Computed values

| Crystal | Space group | Functional | Remark | Result |
|---|---|---|---|---|
| orthorhombic CaGaSi3 | Fmm2 | PBE | - | conventional cell volume 386.8 Å³; number of formula units Z 4 |
| VMnAs | P4/nmm | r2SCAN | doubtful: it relaxed to a cell whose proportions differ from the given one's by over 8% | unit cell volume 79.91 Å³; number of formula units Z 2 |